DFT results

| Formula | Symmetry | Functional | Result |
|---|---|---|---|
| Ca2Au4Ga3Ge | P-4m2 | r2SCAN | (ρλ)_max (worst transport axis) 61.2 ×10⁻¹⁶ Ω m² |
| Sr3Pd7Pt2 | R-3m, no. 166 | r2SCAN | (ρλ)_max (worst transport axis) 22.4 ×10⁻¹⁶ Ω m² |
| La2Ni3Al9 | C2/c | r2SCAN | (ρλ)_max (worst transport axis) 47.3 ×10⁻¹⁶ Ω m² |
| Sr2PdGa4Ge3 | P-4m2, no. 115 | r2SCAN | (ρλ)_max (worst transport axis) 108 ×10⁻¹⁶ Ω m² |
| 1T-VSe2 | - | r2SCAN+rVV10 | (ρλ)_max (worst transport axis) 282 ×10⁻¹⁶ Ω m²; transport spin polarisation -57 % |
| Sr2Cu4Ge3Si | P-4m2, no. 115 | r2SCAN | (ρλ)_max (worst transport axis) 20.2 ×10⁻¹⁶ Ω m² |
| Y3RhPd2 | Cmmm, no. 65 | r2SCAN | (ρλ)_max (worst transport axis) 12.2 ×10⁻¹⁶ Ω m² |
| MgPd2 | I4/mmm, no. 139 | r2SCAN | (ρλ)_max (worst transport axis) 10.4 ×10⁻¹⁶ Ω m² |
| Nb3VGa2C2 | P3m1, no. 156 | r2SCAN | (ρλ)_max (worst transport axis) 35.8 ×10⁻¹⁶ Ω m² |
| La8RuIr5 | I-4, no. 82 | r2SCAN | (ρλ)_max (worst transport axis) 40.9 ×10⁻¹⁶ Ω m² |
| VNi8B2 | C2/m, no. 12 | r2SCAN | (ρλ)_max (worst transport axis) 16.6 ×10⁻¹⁶ Ω m² |
| Ba2PtAu3Ge4 | P-4m2 | r2SCAN | (ρλ)_max (worst transport axis) 42.2 ×10⁻¹⁶ Ω m² |
| Pd3Te4 | R-3m, no. 166 | r2SCAN+rVV10 | (ρλ)_max (worst transport axis) 24.7 ×10⁻¹⁶ Ω m² |
| La4NiPt2 | C2/m, no. 12 | r2SCAN | (ρλ)_max (worst transport axis) 29.5 ×10⁻¹⁶ Ω m² |
| Rh2AuIn2 | P4/mbm | r2SCAN | (ρλ)_max (worst transport axis) 16.7 ×10⁻¹⁶ Ω m² |
| BaPd4Pt | Cmmm, no. 65 | r2SCAN | (ρλ)_max (worst transport axis) 16.8 ×10⁻¹⁶ Ω m² |
| Y3Pt | Cmcm, no. 63 | r2SCAN | (ρλ)_max (worst transport axis) 46.1 ×10⁻¹⁶ Ω m²; transport spin polarisation -1 % |
| Sc8PtAu2 | C2/m | r2SCAN | (ρλ)_max (worst transport axis) 155 ×10⁻¹⁶ Ω m² |
| LaYSb | I4/mmm, no. 139 | r2SCAN+rVV10 | (ρλ)_max (worst transport axis) 41.5 ×10⁻¹⁶ Ω m²; transport spin polarisation 6 % |
| Ba5Rh2 | C2/c, no. 15 | r2SCAN | (ρλ)_max (worst transport axis) 58.2 ×10⁻¹⁶ Ω m² |